Simulation summary

With DFT-r2SCAN, we obtain for PdSn(BO3)2 [No. 2] a B/G of 2.07, a longitudinal acoustic velocity of 6.51 km/s, a sound velocity v_T (shear mode) of 3.53 km/s, a mean sound velocity v_m of 3.94 km/s, a Debye temperature of 535 K and a minimum lattice contribution to the thermal conductivity of 1.6 W/(m K).